First-principles data

| compound | symmetry | method | result |
|---|---|---|---|
| hexagonal lanthanum scandate | P63/mmc | r2SCAN | Sc NQCC (absolute value) 50.6 MHz; highest Sc NQR frequency 10.8 MHz |
| orthorhombic Zn2CoHf | Pmmn | r2SCAN | Co NQCC (absolute value) 28.1 MHz; highest Co NQR frequency 6.01 MHz; electric field gradient V_zz at Zn 3.24 ×10²¹ V/m²; asymmetry parameter of the electric field gradient at Zn 0.32; Zn NQCC (absolute value) 9.56 MHz; highest Zn NQR frequency 2.81 MHz |
| tetragonal BiPt9Zr2 | P4/mmm | r2SCAN | Bi NQCC (absolute value) 190 MHz; highest Bi NQR frequency 31.6 MHz |
| tetragonal MoGaInO6 | P42nm | r2SCAN | Ga NQCC (absolute value) 5.69 MHz; highest Ga NQR frequency 3.02 MHz; electric field gradient V_zz at Mo 1.67 ×10²¹ V/m²; asymmetry parameter of the electric field gradient at Mo 0.59; Mo NQCC (absolute value) 0.889 MHz; highest Mo NQR frequency 0.252 MHz |
| Sr2Mn3Bi2O2 | I4/mmm | r2SCAN | Bi NQCC (absolute value) 63.6 MHz; highest Bi NQR frequency 10.6 MHz; electric field gradient V_zz at O 3.76 ×10²¹ V/m²; asymmetry parameter of the electric field gradient at O 0.53; O NQCC (absolute value) 2.33 MHz; highest O NQR frequency 0.666 MHz |
| monoclinic SnFeZnLaO6 | Pc | r²SCAN+U | Zn NQCC (absolute value) 27.6 MHz; highest Zn NQR frequency 7.76 MHz; electric field gradient V_zz at Fe -1.65 ×10²¹ V/m²; asymmetry parameter of the electric field gradient at Fe 0.34; electric field gradient V_zz at Sn -5.25 ×10²¹ V/m²; asymmetry parameter of the electric field gradient at Sn 0.28 |
| Sc5Mg2Ir2In | P4/mbm | r2SCAN | In NQCC (absolute value) 141 MHz; highest In NQR frequency 23.5 MHz |
| tetragonal RhNb2Ti2 | I4/mmm | r2SCAN | Nb NQCC (absolute value) 32.7 MHz; highest Nb NQR frequency 5.45 MHz; electric field gradient V_zz at Rh -7.18 ×10²¹ V/m²; asymmetry parameter of the electric field gradient at Rh 0.00 |
| orthorhombic Zn2Cu2Pd | Immm | r2SCAN | Cu NQCC (absolute value) 4.28 MHz; highest Cu NQR frequency 2.15 MHz; electric field gradient V_zz at Zn 4.05 ×10²¹ V/m²; asymmetry parameter of the electric field gradient at Zn 0.00; Zn NQCC (absolute value) 12.0 MHz; highest Zn NQR frequency 3.59 MHz |
| kurgantaite SrCaB5O9Cl·H2O | - | r2SCAN | Ca NQCC (absolute value) 1.56 MHz; highest Ca NQR frequency 0.324 MHz; electric field gradient V_zz at Cl 2.56 ×10²¹ V/m²; asymmetry parameter of the electric field gradient at Cl 0.95; Cl NQCC (absolute value) 5.05 MHz; highest Cl NQR frequency 2.88 MHz |
| TiVPt2 | P4/mmm | r2SCAN | V NQCC (absolute value) 2.48 MHz; highest V NQR frequency 0.531 MHz |
| hexagonal BiPtBa | P-6m2 | r²SCAN+rVV10 | Bi NQCC (absolute value) 268 MHz; highest Bi NQR frequency 44.6 MHz |